Computed values

CaLa2Pt [Cmcm] | r²SCAN | states at the Fermi level 0.89 per eV per atom
TaRu5Si4 [P4/mmm], +1.5% biaxial strain in the (110) plane | PBEsol+DMFT | largest lasting moment of a d shell in the paramagnet 0.073 μB | largest instantaneous moment of a d shell 1.443 μB | mass enhancement of the quasiparticles 1.066
EuZnAsF [P4/nmm] | r²SCAN | quadrupole coupling size (Zn) 3.09 MHz | highest NQR line (Zn) 0.926 MHz | field gradient Vzz (As) 0.179 ×10²¹ V/m² | field gradient's asymmetry (As) 0.27 | quadrupole coupling size (As) 1.35 MHz | highest NQR line (As) 0.682 MHz
HgMnAs4O12 [P-31m] | r2SCAN+U | largest atomic moment 4.34 μB | magnetisation 0.00 T | lead of parallel spins over the best other order -2 meV per magnetic atom
ordered W0.8Mo0.2Cr [#123] | r²SCAN | permittivity at 633 nm (ε1) 7.5 | permittivity at 633 nm (ε2) 30
Ra2NpO2(PO4)2 [#12] | r²SCAN | electron density of states mass 14 m_e | effective density of conduction states at 300 K 1.3e+21 per cm³ | distance to the next conduction band of its spin 0.00 eV | distance to the conduction bottom of the other spin 0.28 eV | hole density of states mass 26 m_e | effective density of valence states at 300 K 3.3e+21 per cm³
RbNpVO6 [#5] | HSE | computed band gap 3.61 eV
Ta2NiB2 [#127] | r²SCAN | permittivity at 633 nm (ε1) 7.2 | permittivity at 633 nm (ε2) 19
LiP5 [#33] | r²SCAN (remark: signs depend on the cell's orientation) | ions' part of the Pockels coefficient (r33) -1.04 pm/V | ions' part of the Pockels coefficient (r42) 0.88 pm/V | ions' part of the Pockels coefficient (r51) 0.38 pm/V | ions' part of the Pockels coefficient (r23) -0.15 pm/V | ions' part of the Pockels coefficient (r13) -0.08 pm/V
C16H14N2O3 [#2] | r2SCAN+rVV10 | mean Bader charge (C) 0.30 e | mean Bader charge (H) 0.10 e | mean Bader charge (O) -1.21 e | mean Bader charge (N) -1.33 e
divanadium pentoxide [#62] | r2SCAN+rVV10 | exfoliation energy 25.0 meV/Å² | exfoliation energy 63 meV/atom | layer ionisation energy 9.11 eV | layer electron affinity 6.61 eV
CaV2(P2O7)2 [P-1] | r2SCAN+U | elastic constant (C24) -1.9 GPa | elastic constant (C25) -32.4 GPa | elastic constant (C26) 0.2 GPa | elastic constant (C34) -11.1 GPa | elastic constant (C35) -12.8 GPa | elastic constant (C36) 18.2 GPa